GGA-PBEsol gives B₃P₂Sb (P4̄m2) a volume of the conventional unit cell (12 atoms) of 161.6 Å³.

PET-OMat-S (machine-learned potential) predicts that FeLaBi₂O₆ (R3) has a volume of the conventional unit cell (hexagonal axes) of 461.4 Å³ and a number of formula units Z of 3.